Simulation summary

At the r2SCAN+rVV10 level, Cd2 Ge1 I6 in #166 shows a distance to the next valence band of 0.48 eV.
At the r2SCAN level, Ge2 Mg1 Na4 S6 in #5 shows a distance to the next valence band of 0.39 eV.
According to r2SCAN+rVV10, Pm2 Pr1 Rb3 S6 in #12 has a distance to the next valence band of 0.00 eV.
At the r2SCAN+rVV10 level, Rb1 Se3 Tl1 in #36 shows a distance to the next valence band of 0.37 eV.